ThCr2Si2-type TbIr2Si2
functional: r2SCAN meta-GGA
electronic density of states near the Fermi level (within about 0.2 eV): 0.389 states/eV per atom
electron spin polarization in an energy window around E_F: -21.79 %
maximum spin magnetic moment on a single atom: 5.871 μ_B
expt.: ordered moment = 8.1 μB (I, for Tb)

Pt2Co3Ni2Al7 (P2/m), strained +3% in shear between [010] and [100]
functional: vdW-DF2
electronic density of states near the Fermi level (within about 0.4 eV): 0.501 states/eV per atom
electron spin polarization in an energy window around E_F: -10.88 %
maximum spin magnetic moment on a single atom: 0.717 μ_B